Simulation summary

| crystal | symmetry | functional | cell volume (20 atoms) [Å³] |
|---|---|---|---|
| orthorhombic MgY<sub>2</sub>NiLi | Cmmm | PBEsol | 450.7 |